Calculated properties

When Ca6MnN5 (P6_3/mcm) is calculated with r²SCAN, the unit cell volume is 407.3 Å³ and the number of atoms in the cell is 24.

We ran PET-MAD-S 1.6 (machine-learned potential) on Sr4S3O (C2/m) and found that its cell volume is 397.9 Å³ and its number of formula units Z is 2.